When Al₃Rh₂Nb (P4/mmm, No. 123) is calculated with LDA, the unit cell volume (Z = 1) is 83.96 Å³.
We ran optB86b-vdW on Nb₂Zr₂CN (P3m1, No. 156) and found that its unit cell volume (6 atoms) is 90.75 Å³.
We ran LDA on CdCaSi₂O₆ (C2/c, No. 15) and found that its unit cell volume is 472.2 Å³ and its number of atoms in the cell is 40.
We ran r2SCAN+rVV10 on CuAg2SnTe4 (I-42m) and found that its unit cell volume is 484.9 Å³ and its number of atoms in the cell is 16.
When ZnMg₂N₂ (P6₃/mmc, No. 194) is calculated with r2SCANh, the unit cell volume (Z = 2) is 120.7 Å³ and the volume per atom is 12.07 Å³.
We ran PET-OMat-S (machine-learned potential) on rhombohedral LaFeO3 (R-3c) and found that its unit cell volume (hexagonal axes, 30 atoms) is 375.2 Å³.
When Mo₂Y₅O₁₂ (C2/m, No. 12) is calculated with PBEsol, the unit cell volume is 491.3 Å³ and the number of formula units Z is 2.
When Mn2CoNi (P4/mmm) is calculated with PBEsol, the unit cell volume is 46.04 Å³, the number of atoms in the cell is 4 and the volume per atom is 11.51 Å³.
We ran PET-MAD-S 1.6 (machine-learned potential) on Ga₂InP₂As (P3m1, No. 156) and found that its unit cell volume is 137.1 Å³ and its number of formula units Z is 1.
When Cs2S3 (Cmc21) is calculated with PBEsol, the unit cell volume (20 atoms) is 662.5 Å³ and the volume per atom is 33.13 Å³.
When Fe₆Cr₆B (Fd3̄m, No. 227) is calculated with PBE, the unit cell volume (Z = 8) is 1139 Å³ and the volume per atom is 10.95 Å³.
We ran r2SCAN on Co₃NbTa₂Si₃ (Amm2, No. 38) and found that its unit cell volume (18 atoms) is 238.5 Å³.
We ran r2SCAN on rock-salt ScN (Fm-3m) and found that its unit cell volume is 91.04 Å³ and its number of formula units Z is 4.
When MnFe3Se4 (P-42m) is calculated with SevenNet-0 (machine-learned potential), the unit cell volume is 151.8 Å³, the number of atoms in the cell is 8 and the volume per atom is 18.97 Å³.
We ran r2SCAN+U on Rb₃CoO₅ (P2₁/m, No. 11) and found that its unit cell volume is 324.2 Å³ and its number of atoms in the cell is 18.
When Mg6Cu2AuBi3 (Immm) is calculated with BEEF-vdW, the unit cell volume is 553.0 Å³, the number of formula units Z is 2 and the volume per atom is 23.04 Å³.
When NbTaK₂O₆ (Pm, No. 6) is calculated with PET-MAD-S 1.6+D3(BJ) (machine-learned potential), the unit cell volume (10 atoms) is 127.9 Å³ and the volume per atom is 12.79 Å³.
When GaAlSc₆O (I4̄m2, No. 119) is calculated with SevenNet-0 (machine-learned potential), the unit cell volume (18 atoms) is 333.8 Å³.
We ran PBEsol on NiLaO₂ (P4/mmm, No. 123) (remark: doubtful) and found that its unit cell volume is 50.57 Å³, its number of atoms in the cell is 4 and its volume per atom is 12.64 Å³.
We ran EAM (force field) on Pd₈W (I4/mmm, No. 139) and found that its unit cell volume is 273.5 Å³, its number of formula units Z is 2 and its volume per atom is 15.20 Å³.
We ran MACE-MPA-0 (machine-learned potential) on Ta₂ScLuO₈ (I4̄m2, No. 119) and found that its unit cell volume is 333.5 Å³ and its number of atoms in the cell is 24.
When CoZrH₂ (Cmcm, No. 63) is calculated with r2SCAN, the unit cell volume is 154.4 Å³ and the number of atoms in the cell is 16.
When molybdenum(IV) selenide (R3̄m, No. 166) is calculated with BEEF-vdW, the unit cell volume (hexagonal axes) is 190.8 Å³ and the number of formula units Z is 3.
When hexagonal Laves phase Fe₂Sc (P6₃/mmc, No. 194) is calculated with r2SCAN, the unit cell volume (Z = 4) is 175.3 Å³.
When ZrGeSiO₆ (P2, No. 3) is calculated with PBE, the unit cell volume (9 atoms) is 168.4 Å³.
We ran PBEsol on GeSi₃O₈ (P3, No. 143) and found that its unit cell volume is 195.8 Å³, its number of formula units Z is 1 and its volume per atom is 16.32 Å³.
We ran r2SCAN+rVV10 on Cu₃Ti₃Sb₄ (R3̄m, No. 166) and found that its unit cell volume (hexagonal axes) is 1161 Å³ and its number of atoms in the cell is 60.
When MoBaSe₃ (Pm3̄m, No. 221) is calculated with PBEsol, the unit cell volume (5 atoms) is 123.4 Å³.
We ran HSE06 on Ge₄Si₇C (P3m1, No. 156) and found that its unit cell volume (12 atoms) is 231.8 Å³.
When HfFeCl₆ (P3̄1c, No. 163) is calculated with r2SCAN+U+rVV10, the unit cell volume is 396.6 Å³, the number of atoms in the cell is 16 and the volume per atom is 24.79 Å³.
When Sc2SnTe4 (R-3m) is calculated with r2SCAN, the unit cell volume (hexagonal axes, 21 atoms) is 667.0 Å³.
We ran r2SCAN on CoU (I2₁3, No. 199) and found that its unit cell volume is 245.1 Å³ and its number of atoms in the cell is 16.